{"compound": "Sc3Ga2N5", "space_group": "No. 12", "method": "r2SCAN", "me* [m0]": 0.44}
{"compound": "Zr6N5O", "space_group": "C2/m", "system": "(010) surface, 4.8 Å film", "method": "r2SCAN", "theoretical band gap [eV]": 0.00}
{"compound": "Ba3In3Sn8", "space_group": "No. 71", "method": "r2SCAN", "bandgap calculated with spin–orbit coupling (SOC) [eV]": 0.00}
{"compound": "Ba6TeSe5", "space_group": "No. 12", "method": "r2SCAN+rVV10", "average second-order on-site IFC of Ba atoms [N/m]": 66, "average second-order on-site IFC of Te atoms [N/m]": 69, "average second-order on-site IFC of Se atoms [N/m]": 56}
{"compound": "Y6NiIn2", "space_group": "No. 189", "system": "(11-20) slab, terminated by 2 Y over NiIn2", "method": "r2SCAN", "WF [eV]": 3.13}
{"compound": "Co5Mn3O16", "space_group": "No. 8", "method": "r2SCAN+U", "stiffness matrix element C11 [GPa]": 306, "stiffness matrix element C12 [GPa]": 108, "stiffness matrix element C13 [GPa]": 92.1, "stiffness matrix element C22 [GPa]": 316, "stiffness matrix element C23 [GPa]": 92.5, "stiffness matrix element C33 [GPa]": 223}
{"compound": "IrPtAg2Al4", "space_group": "No. 99", "system": "uniaxial [100] strain of +3%", "method": "MS-PBEl", "density of electronic states g(E) within roughly 0.2 eV on either side of the Fermi level [states/eV per atom]": 0.312, "strain energy [meV per atom]": 1.347, "uniaxial stress (tension positive) [GPa]": 0.881}
{"compound": "ZnNi2O3(O2)", "space_group": "C2/m", "method": "r2SCAN", "mean absorption cross section per unit volume of a small sphere in water at wavelengths from 400 to 700 nm [μm² per μm³]": 15.9}
{"compound": "CsTlF2", "space_group": "No. 12", "method": "r2SCAN + SOC", "spin splitting of the valence band [meV]": 0.00, "valence-band linear Rashba/Dresselhaus spin-splitting coefficient [eV Å]": 0.00, "conduction-band spin splitting [meV]": 0.00, "CB spin-splitting coefficient α [eV Å]": 0.00}
{"compound": "Rb4LiZn3F12", "space_group": "No. 229", "method": "r2SCAN", "ΔEf [eV atom⁻¹]": -2.75}
{"compound": "CuMoO4-III", "system": "at 600 kelvin", "method": "r2SCAN", "κL [W m-1 K-1]": 3.2, "lattice contribution to thermal conductivity in the isotopically pure limit [W m-1 K-1]": 3.2, "lattice contribution to the thermal conductivity with 100 nm grains [W m-1 K-1]": 2.7, "phonon thermal diffusivity [mm²/s]": 0.93, "CV/V [MJ/(m³ K)]": 3.41, "heat-capacity-weighted mean anharmonic linewidth relative to frequency (%)": 4.8}
{"compound": "Sc4Ga3Si", "space_group": "No. 25", "method": "r2SCAN", "net magnetic moment μ [μB/atom]": 0.07}
{"compound": "BaYAgTe2Se", "space_group": "No. 63", "method": "r2SCAN+rVV10", "ratio of bulk modulus to shear modulus": 1.71, "speed of longitudinal sound waves [km s⁻¹]": 3.62, "shear wave velocity [km s⁻¹]": 2.08, "average sound velocity [km s⁻¹]": 2.31, "Debye temperature TD [K]": 221, "minimum lattice thermal conductivity [W m-1 K-1]": 0.45}
{"compound": "SrLaCuS3", "space_group": "No. 63", "method": "r2SCAN", "stiffness matrix element C44 [GPa]": -0.4, "stiffness matrix element C55 [GPa]": 34.6, "stiffness matrix element C66 [GPa]": 37.5}
{"compound": "LaY7O12", "space_group": "C2/c", "system": "interstitial Y", "method": "DD-RSH-CAM", "remark": "further charges may be stable", "charge-state transition level (+3/+1) referenced to the VBM [eV]": 5.42, "charge-state transition level (+3/+1) under the CBM [eV]": 1.50, "charge-state transition level (+1/−1) referenced to the VBM [eV]": 5.86, "charge-state transition level (+1/−1) under the CBM [eV]": 1.06, "charge-state transition level (−1/−2) referenced to the VBM [eV]": 6.09, "charge-state transition level (−1/−2) under the CBM [eV]": 0.83}
{"compound": "Ra2CaPoO6", "space_group": "Fm-3m", "method": "HSE06", "theoretical band gap [eV]": 3.12}